Simulation summary

With DFT-r2SCAN, we obtain for the cerium uranium tantalum nitride Ce2UTaN6 in P21/c, monoclinic an enthalpy of formation of -1.58 eV per atom.
With DFT-r2SCAN, we obtain for ScCoIrAl in F-43m an enthalpy of formation of -0.78 eV per atom.
With DFT-r2SCAN, we obtain for the Sr-In-Ga compound Sr3In9Ga2 in Immm, orthorhombic an enthalpy of formation of -0.40 eV per atom.
Calculations on the thallium indium tin chloride TlInSn2Cl8 in P-1, triclinic with r2SCAN+rVV10 yield an enthalpy of formation of -1.28 eV per atom.
With r2SCAN+rVV10, we obtain for C11H12F6 in P-1, triclinic an enthalpy of formation of -0.58 eV per atom.
Calculations on the Ba-Au-Bi compound Ba3Au4Bi4 in Immm, orthorhombic with r2SCAN+rVV10 yield an enthalpy of formation of -0.69 eV per atom.
Calculations on AgCuCdSiS4 in I-4 with DFT-HSE06 yield an enthalpy of formation of -0.61 eV per atom.
Calculations on the thallium indium chromium bromide Tl2InCrBr6 in P21/c, monoclinic with r2SCAN+U+rVV10 yield an enthalpy of formation of -0.91 eV per atom.
With DFT (LDA), we obtain for Al2Ga2P2AsSb in Pmm2, orthorhombic an enthalpy of formation of -0.37 eV per atom.
Calculations on the Mn-Ni-Ir compound Mn2NiIr in I-4m2, tetragonal with DFT-r2SCAN yield an enthalpy of formation of -0.30 eV per atom.
With DFT-PBEsol, we obtain for Sn5SSe2Te2 in R3m, rhombohedral an enthalpy of formation of -0.38 eV per atom.
With DFT-r2SCAN, we obtain for Y2IrGa6 in C2/m an enthalpy of formation of -0.63 eV per atom.